MgMnFe2C in P4/mmm by r²SCAN => energy above the convex hull 95 meV per atom, E_coh 4.31 eV per atom, total density of states (TDOS) at E_F 0.46 per eV per atom, γ_band 5.35 mJ/(mol K²), ρ 5.52 g cm⁻³